Computed values

Formula & Space group & Functional & Result \\
\hline
PbFe2I8 & C2/m & r2SCAN+U+rVV10 & size of the spin moment per iron atom with spin-orbit interaction included 3.78 μ_B \\
orthorhombic NiPdPt & Cmcm & r²SCAN & size of the spin moment per nickel atom with spin-orbit interaction included 1.07 μ_B; size of the spin moment per palladium atom with spin-orbit interaction included 0.25 μ_B; size of the spin moment per platinum atom with spin-orbit interaction included 0.36 μ_B; net spin magnetic moment including spin–orbit interaction 1.60 μB per formula unit \\
orthorhombic Ce₂ReC₂ & Pnma & r²SCAN & size of the spin moment per cerium atom with spin-orbit interaction included 0.50 μ_B \\
trigonal K₃HgNp₂O₉ & P-3m1 & r²SCAN & size of the spin moment per neptunium atom with spin-orbit interaction included 0.47 μ_B \\
tetragonal La₄Sb₂N & I4/mmm & r2SCAN+rVV10 & size of the spin moment per lanthanum atom with spin-orbit interaction included 0.12 μ_B; net spin magnetic moment including spin–orbit interaction 1.70 μB per formula unit \\
rhombohedral Co₃Sn₂Se₂ & R-3m & r²SCAN & size of the spin moment per cobalt atom with spin-orbit interaction included 0.45 μ_B; net spin magnetic moment including spin–orbit interaction 1.00 μB per formula unit \\
CoTaTe2 & P21/c & r2SCAN+rVV10 & size of the spin moment per cobalt atom with spin-orbit interaction included 1.04 μ_B \\
cubic Ta₂VW & Fm-3m & r²SCAN & size of the spin moment per vanadium atom with spin-orbit interaction included 1.56 μ_B \\
NiIrO4 & Cmmm & r2SCAN+U & size of the spin moment per nickel atom with spin-orbit interaction included 1.59 μ_B; size of the spin moment per iridium atom with spin-orbit interaction included 0.21 μ_B \\
monoclinic EuGe₂I₆ & C2/m & r2SCAN+rVV10 & size of the spin moment per europium atom with spin-orbit interaction included 6.88 μ_B; net spin magnetic moment including spin–orbit interaction 6.98 μB per formula unit \\
monoclinic CsInPuSe₃ & P2₁/m & r2SCAN+rVV10 & size of the spin moment per plutonium atom with spin-orbit interaction included 4.41 μ_B; net spin magnetic moment including spin–orbit interaction 4.48 μB per formula unit \\
monoclinic BiMnO₂Cl & P2₁/m & r2SCAN+U+rVV10 & size of the spin moment per manganese atom with spin-orbit interaction included 4.16 μ_B \\
orthorhombic TlBa₂LaCu₂O₇ & Pmm2 & r²SCAN & size of the spin moment per copper atom with spin-orbit interaction included 0.49 μ_B \\
monoclinic CsRbUSe₃ & C2/c & r2SCAN+rVV10 & size of the spin moment per uranium atom with spin-orbit interaction included 1.81 μ_B \\
orthorhombic Nb₆VAu & Cmmm & r²SCAN & size of the spin moment per vanadium atom with spin-orbit interaction included 0.49 μ_B; net spin magnetic moment including spin–orbit interaction 0.58 μB per formula unit \\
Fr2LiEuI6 & Fm-3m & r2SCAN+rVV10 & size of the spin moment per europium atom with spin-orbit interaction included 6.45 μ_B; net spin magnetic moment including spin–orbit interaction 6.15 μB per formula unit \\
rhombohedral Mg₂MnPuO₆ & R3 & r2SCAN+U & size of the spin moment per manganese atom with spin-orbit interaction included 2.80 μ_B; size of the spin moment per plutonium atom with spin-orbit interaction included 3.32 μ_B; net spin magnetic moment including spin–orbit interaction 6.84 μB per formula unit \\
tetragonal Sr₄AuGa & P4/mmm & r2SCAN+rVV10 & size of the spin moment per gallium atom with spin-orbit interaction included 0.15 μ_B \\
GdPtGe2 & Immm & r²SCAN & size of the spin moment per gadolinium atom with spin-orbit interaction included 7.06 μ_B \\
tetragonal SrMnSn & P4/nmm & r²SCAN & size of the spin moment per manganese atom with spin-orbit interaction included 4.23 μ_B \\
tetragonal Y₃Ir₂In & P4/mmm & r²SCAN & size of the spin moment per iridium atom with spin-orbit interaction included 0.22 μ_B \\
cubic K₂UTaO₆ & Fm-3m & r2SCAN+U & size of the spin moment per uranium atom with spin-orbit interaction included 0.84 μ_B \\
TlMgNpCl6 & P-31c & r2SCAN+rVV10 & size of the spin moment per neptunium atom with spin-orbit interaction included 3.55 μ_B \\
K3AcPu2O9 & C2 & r2SCAN+U & size of the spin moment per plutonium atom with spin-orbit interaction included 1.84 μ_B \\